First-principles data

At the DFT (PBEsol) level, monoclinic ordered Ta₀.₁₂₅Nb₀.₈₇₅P in P2/m shows a volume of the conventional unit cell of 254.3 Å³ and a number of atoms in the cell of 16.
At the r²SCAN+rVV10 level, monoclinic Ta₂RuSi₂ in C2/m shows a unit cell volume (20 atoms) of 297.4 Å³.
According to SevenNet-l3i5 (machine-learned potential), tetragonal Cs₂TaOBrF₄ in I4mm has a cell volume (18 atoms) of 513.1 Å³.
At the DFT (PBE) level, tetragonal KYHf₂O₆ in P4/mmm shows a volume of the unit cell of 136.9 Å³ and a number of atoms in the cell of 10.
According to PET-MAD-S 1.6 (machine-learned potential), In4ScAlAs6 in P3m1 has a cell volume of 329.8 Å³ and a number of atoms in the cell of 12.
According to PET-OMAD-S (machine-learned potential), rhombohedral Sb₄AlN₅ in R3m has a unit-cell volume (hexagonal axes, Z = 3) of 602.0 Å³.
According to SevenNet-0 (machine-learned potential), Ni3Al in P-3m1 has a unit cell volume (Z = 1) of 46.83 Å³.
According to PET-MAD-S 1.6 (machine-learned potential), HfCuGa2 in Cmcm has a cell volume V of 251.1 Å³ and a number of atoms in the cell of 16.